Computed values

* Heusler GaMnRu₂ (Fm3̄m): rMS-RPBEl (remark: not the ground state) volume of the conventional unit cell 210.1 Å³, number of formula units Z 4
* Rh3Te8 (R-3): r2SCAN volume of the conventional unit cell (hexagonal axes) 826.0 Å³, number of formula units Z 3
* BiO₄V (C2): r2SCAN volume of the conventional unit cell 185.4 Å³, number of formula units Z 2, volume per atom 15.45 Å³
* Na2Co2Nb4O13 (C2/m): PBE+U volume of the conventional unit cell (Z = 2) 585.9 Å³
* L12 FeNi₃ (Pm3̄m): PBE volume of the conventional unit cell (4 atoms) 44.58 Å³
* TiCoPtAl (P4222): MACE-MPA-0 (machine-learned potential) volume of the conventional unit cell (16 atoms) 223.7 Å³
* CsCuNa₄O₂Se (P4/mmm): HSE06 volume of the conventional unit cell 212.8 Å³, number of formula units Z 1, volume per atom 23.64 Å³
* Pu3Al (P4mm): PET-OMat-S (machine-learned potential) volume of the conventional unit cell (4 atoms) 84.76 Å³
* HfN₃NbTa (I4mm): PBEsol volume of the conventional unit cell 129.6 Å³, number of atoms in the cell 12
* Gd₂HfN₂S₂ (I4/mmm): MACE-MPA-0 (machine-learned potential) volume of the conventional unit cell (14 atoms) 240.4 Å³
* Cd₂Hg₃S₄Se (Imm2): r2SCAN volume of the conventional unit cell 531.0 Å³, number of formula units Z 2, volume per atom 26.55 Å³
* Ni7SnAl4 (P-3m1): SevenNet-l3i5 (machine-learned potential) volume of the conventional unit cell 151.6 Å³, number of formula units Z 1, volume per atom 12.64 Å³